Simulation summary

| Formula | Symmetry | Theory | Result |
|---|---|---|---|
| Cs2PoO3 | P-3 | hybrid DFT (HSE06) | calculated smallest direct band-gap energy E_g,dir 4.68 eV; calculated electronic band gap E_g with SOC included 4.42 eV; calculated lowest direct energy gap with spin–orbit effects 4.61 eV |
| orthorhombic Sr₂Ge | - | hybrid DFT (HSE06) | calculated smallest direct band-gap energy E_g,dir 0.80 eV; D_calc 4.04 g/cm³; formation energy with respect to competing phases -52 meV atom⁻¹ |